Calculations on a nanosheet of ZrTiS₂Se₂ in P2/m (2 layers) with LDA yield an E_vac − EF of 5.84 eV.
Calculations on Sr₃Zn₄Al₂ in C2/m with r²SCAN yield a small-sphere absorption in water over the 400–700 nm range of 25 μm²/μm³ and a small-sphere absorption in water over the 700–1350 nm range of 4.9 μm²/μm³.
Calculations on SnVO(PO₄) in P1̄ (at 300 K) with r2SCAN+U yield a frequency at 50% cumulative lattice thermal conductivity of 52 cm^-1 and a frequency at 90% cumulative lattice thermal conductivity of 345 cm^-1.
Calculations on IrPSeS₃ in C2/m with r2SCAN+rVV10 shifted to the HSE06 gap yield a refractive index along c* at a wavelength of 589 nm of 2.61, a refractive index nb at 589 nm of 3.33 and a refractive index along the a axis at 589 nm of 3.47.
With optB88-vdW, we obtain for TaRu₅Si₄ in P4/mmm an electronic density of states near the Fermi level (within about 0.2 eV) of 0.398 states/eV per atom.
With HSE, we obtain for BaUON₂ in P4/mmm a theoretical smallest direct band-gap energy Eg,dir of 1.44 eV, a theoretical SOC-corrected band gap of 1.13 eV and a theoretical smallest same-k valence-to-conduction gap with SOC of 1.13 eV.
With r2SCAN+rVV10, we obtain for CsAgMgS2 in Cmme an energy above the convex hull of 0.0 meV per atom, a cohesive energy Ec of 3.59 eV per atom and a density of 4.09 g/cm3.
Calculations on HfPt₆Cu in P4/mmm with r²SCAN yield an asymmetry parameter η of the Hf EFG tensor of 0.00, an EFG Vzz (Cu) of 1.31 ×10²¹ V/m² and an asymmetry parameter η of the Cu EFG tensor of 0.00.